First-principles data

DFT (r2SCAN) predicts that trigonal SrZrTeO6 (space group P312) (temp. 300 K) has a frequency below which heat is carried in 100 nm grains (50%) of 72 cm-1 and a frequency below which heat is carried in 100 nm grains (90%) of 242 cm-1.

r²SCAN+U gives K2Li3FeO4 (space group P21/c) (at 300 K) a frequency below which heat is carried in 100 nm grains (50%) of 63 cm-1 and a frequency below which heat is carried in 100 nm grains (90%) of 157 cm-1.

DFT (r2SCAN) predicts that NaScSi2O6 pyroxene (temp. 300 K) has a frequency below which heat is carried in 100 nm grains (50%) of 136 cm-1 and a frequency below which heat is carried in 100 nm grains (90%) of 452 cm-1.

r²SCAN+rVV10 predicts that orthorhombic BiMnSe2Br (space group Pnma) (temp. 300 K) has a frequency below which heat is carried in 100 nm grains (50%) of 36 cm-1 and a frequency below which heat is carried in 100 nm grains (90%) of 128 cm-1.

r²SCAN+U predicts that triclinic Dy2Co(SO4)2(TeO3)2 (space group P-1) (temp. 300 K) has a frequency below which heat is carried in 100 nm grains (50%) of 47 cm-1.

DFT (r2SCAN) gives Ruddlesden–Popper Ba3Sn2O7 (temp. 300 K) a frequency below which heat is carried in 100 nm grains (50%) of 84 cm-1 and a frequency below which heat is carried in 100 nm grains (90%) of 299 cm-1.

r²SCAN+U+rVV10 gives monoclinic SnMoO2 (space group P2/c) (temp. 300 K) a frequency below which heat is carried in 100 nm grains (50%) of 94 cm-1 and a frequency below which heat is carried in 100 nm grains (90%) of 244 cm-1.

r²SCAN+U predicts that Rh2O3(II)-type ferric oxide (space group Pbcn) (temp. 600 K) has a frequency below which heat is carried in 100 nm grains (50%) of 98 cm-1 and a frequency below which heat is carried in 100 nm grains (90%) of 263 cm-1.